Calculated properties

Crystal & Symmetry & System & Functional & Remark & Coefficient of the T-linear term in the electronic heat capacity [mJ/(mol K²)] \\
\hline
Rb2PdPtO4 & Amm2 & +2.4% biaxial strain in the (100) plane, other dimensions held & PBEsol+DMFT & - & 30.600 \\
Cr$_4$Ga intermetallic & I4/m & - & PBEsol+DMFT & - & 11.590 \\
Hf$_3$Mn$_2$Ag intermetallic & P4/mmm & (110) slab, 8.8 Å film & PBEsol+DMFT & - & 30.534 \\
Pd$_6$SbTe$_2$ & I4mm & +1% biaxial strain in the (001) plane & PBEsol+DMFT & - & 8.793 \\
SnV$_2$S$_5$Te & P3m1 & on the lattice of SnMo2S5Te & PBEsol+DMFT & - & 39.222 \\
Pd$_4$Ag$_5$ intermetallic & I4/mmm & (001) slab, 6.0 Å film & PBEsol+DMFT & - & 6.174 \\
Y$_2$RhNiAl intermetallic & - & (100)-oriented film, about 8 Å thick (on the ordered crystal's own axes), with Ga for the outermost Al & PBEsol+DMFT & - & 8.600 \\
V$_6$CO$_2$ & P$\bar{3}$1m & - & PBEsol+DMFT & - & 25.200 \\
ScNi$_2$Sb (scandium nickel antimonide) & P6$_3$/mmc & - & PBEsol+DMFT & doubtful: the k-mesh, or the interpolation on it, may be too coarse & 9.952 \\
RhCo$_3$Ni$_2$Ga$_6$ intermetallic & I4/mmm & -3% biaxial strain in the (110) plane & PBEsol+DMFT & - & 29.53 \\
VTaS$_4$ (vanadium tantalum sulfide) & P2/c & - & PBEsol+DMFT & - & 12.594 \\
MgScTi$_4$Co$_6$ intermetallic & I4/mmm & - & PBEsol+DMFT & - & 39.54 \\
Zr$_3$NbGa$_2$C$_2$ (zirconium niobium gallium carbide) & P3m1 & - & PBEsol+DMFT & - & 7.136 \\
MoCoGaC (molybdenum cobalt gallium carbide) & P6$_3$mc & - & PBEsol+DMFT & - & 0.604 \\
AgVO3 & R-3c & - & PBEsol+DMFT & - & 1.625 \\
MnNiSeS & Pmm2 & +2% uniaxial strain along [010], other dimensions held & PBEsol+DMFT & - & 13.944 \\
W2V2SSe7 & P3m1 & - & PBEsol+DMFT & - & 30.71 \\
Ti$_4$FeNi intermetallic & Cmmm & (010) slab, 14.3 Å film & PBEsol+DMFT & - & 29.532 \\
Zr$_6$NiIn$_2$ intermetallic & P$\bar{6}$2m & - & PBEsol+DMFT & - & 28.980 \\
Rh$_4$LiGaGe$_2$ (rhodium lithium gallium germanide) & P4/mmm & - & PBEsol+DMFT & - & 7.936 \\
ZrMo$_2$Se$_4$Te$_2$ & P3m1 & - & PBEsol+DMFT & - & 8.676 \\
TaPd$_2$Au intermetallic & Fmmm & - & PBEsol+DMFT & - & 6.560 \\
Ta$_2$WMn intermetallic & P4/mmm & (110) slab, 4.4 Å film & PBEsol+DMFT & - & 24.128 \\
Mg$_5$TiAl$_2$ intermetallic & C222 & - & PBEsol+DMFT & - & 20.960 \\
Ni$_5$Si (nickel silicide) & P$\bar{6}$2m & (10$\bar{1}$0) slab, 3.7 Å film & PBEsol+DMFT & - & 98.94 \\
BaCo$_6$As$_4$ (barium cobalt arsenide) & I4/mmm & - & PBEsol+DMFT & - & 15.17 \\
TiMoCu$_2$ intermetallic & Imm2 & on the lattice of TiMoAl2 & PBEsol+DMFT & - & 16.000 \\
RuNi5Cu2 & P-6m2 & - & PBEsol+DMFT & - & 127.36 \\
V$_5$Ru$_3$ intermetallic & Cmmm & - & PBEsol+DMFT & - & 16.032 \\
VMo$_5$ intermetallic & Cmmm & - & PBEsol+DMFT & - & 8.826 \\
Mn$_2$C (manganese carbide) & I4/mcm & - & PBEsol+DMFT & - & 16.179 \\
Y2CoNi4Si3 & P-4m2 & at 4 GPa & PBEsol+DMFT & - & 40.13 \\